Computed values

crystal, space group, functional, result
monoclinic Mg4Ni2In3, "C2/m, #12", r²SCAN, unscreened plasma energy of free electrons 4.85 eV; least unscreened plasma energy over polarisations 3.93 eV; lowest plasmon 12.37 eV; plasmonic quality −ε1/ε2 at 633 nm 0.20; sunlight absorbed by an opaque piece 34 %; daylight through a 10 nm film 20 %
cubic MgIrPtGa, "F-43m, #216", r²SCAN, unscreened plasma energy of free electrons 5.40 eV; lowest plasmon 19.43 eV; plasmonic quality −ε1/ε2 at 633 nm 0.18; sunlight absorbed by an opaque piece 41 %; daylight through a 10 nm film 29 %; mean interband ε2 from 800 to 2500 nm 29
orthorhombic CaAu2Ga, "Pnma, #62", r²SCAN, unscreened plasma energy of free electrons 3.45 eV; least unscreened plasma energy over polarisations 2.41 eV; lowest plasmon 12.05 eV; plasmonic quality −ε1/ε2 at 633 nm 0.13; sunlight absorbed by an opaque piece 39 %; daylight through a 10 nm film 24 %
cubic PdHg, "P2_13, #198", r²SCAN, unscreened plasma energy of free electrons 5.19 eV; plasmonic quality −ε1/ε2 at 633 nm 0.60; sunlight absorbed by an opaque piece 34 %; daylight through a 10 nm film 37 %; mean interband ε2 from 800 to 2500 nm 47
tetragonal Sr2CaGa, "P4/mmm, #123", r²SCAN, unscreened plasma energy of free electrons 3.37 eV; least unscreened plasma energy over polarisations 3.27 eV; lowest plasmon 9.39 eV; plasmonic quality −ε1/ε2 at 633 nm 1.6; sunlight absorbed by an opaque piece 31 %; daylight through a 10 nm film 59 %
orthorhombic ZnGa3Al4, "Pmna, #53", r²SCAN, unscreened plasma energy of free electrons 10.00 eV; lowest plasmon 14.79 eV; plasmonic quality −ε1/ε2 at 633 nm 2.7; sunlight absorbed by an opaque piece 8 %; daylight through a 10 nm film 8 %; width of hyperbolic range 0.00 eV
SrIr2GaSi, P4/nmm, r²SCAN, unscreened plasma energy of free electrons 4.01 eV; least unscreened plasma energy over polarisations 3.72 eV; lowest plasmon 16.68 eV; sunlight absorbed by an opaque piece 43 %; daylight through a 10 nm film 25 %; width of hyperbolic range 0.00 eV
KBi2, Fd-3m, r2SCAN+rVV10, unscreened plasma energy of free electrons 6.66 eV; lowest plasmon 3.82 eV; width of clear window above plasmon 0.00 eV; plasmonic quality −ε1/ε2 at 633 nm 5.2; sunlight absorbed by an opaque piece 12 %; daylight through a 10 nm film 56 %
orthorhombic CaAu6In, "Amm2, #38", r²SCAN, unscreened plasma energy of free electrons 6.31 eV; least unscreened plasma energy over polarisations 5.56 eV; plasmonic quality −ε1/ε2 at 633 nm 1.9; sunlight absorbed by an opaque piece 21 %; daylight through a 10 nm film 38 %; width of hyperbolic range 0.00 eV
orthorhombic Mg2CuGa, "Cmcm, #63", r²SCAN, unscreened plasma energy of free electrons 5.79 eV; least unscreened plasma energy over polarisations 3.43 eV; lowest plasmon 13.07 eV; plasmonic quality −ε1/ε2 at 633 nm 0.52; sunlight absorbed by an opaque piece 27 %; daylight through a 10 nm film 17 %
orthorhombic YNiB4, "Pbam, #55", r²SCAN, unscreened plasma energy of free electrons 3.18 eV; least unscreened plasma energy over polarisations 2.23 eV; lowest plasmon 19.28 eV; sunlight absorbed by an opaque piece 52 %; daylight through a 10 nm film 38 %; width of hyperbolic range 0.00 eV
SrZn2, P6/mmm, r²SCAN, unscreened plasma energy of free electrons 6.01 eV; least unscreened plasma energy over polarisations 5.45 eV; lowest plasmon 10.33 eV; plasmonic quality −ε1/ε2 at 633 nm 1.8; sunlight absorbed by an opaque piece 27 %; daylight through a 10 nm film 51 %
orthorhombic Ti4NiN2, "Cmcm, #63", r²SCAN, unscreened plasma energy of free electrons 3.25 eV; least unscreened plasma energy over polarisations 2.19 eV; lowest plasmon 15.31 eV; sunlight absorbed by an opaque piece 45 %; daylight through a 10 nm film 27 %; width of hyperbolic range 0.00 eV
monoclinic Ag3SnSe2S2, "C2, #5", r2SCAN+rVV10, unscreened plasma energy of free electrons 2.47 eV; least unscreened plasma energy over polarisations 2.38 eV; lowest plasmon 14.39 eV; sunlight absorbed by an opaque piece 73 %; daylight through a 10 nm film 68 %; width of hyperbolic range 0.00 eV
orthorhombic Ag5Au2Ge, "Pbam, #55", r²SCAN, unscreened plasma energy of free electrons 5.87 eV; least unscreened plasma energy over polarisations 5.55 eV; plasmonic quality −ε1/ε2 at 633 nm 1.2; sunlight absorbed by an opaque piece 23 %; daylight through a 10 nm film 29 %; width of hyperbolic range 0.00 eV
tetragonal Nb2NiPd, "P4/mmm, #123", r²SCAN, unscreened plasma energy of free electrons 6.35 eV; lowest plasmon 14.23 eV; plasmonic quality −ε1/ε2 at 633 nm 0.65; sunlight absorbed by an opaque piece 32 %; daylight through a 10 nm film 22 %; width of hyperbolic range 0.00 eV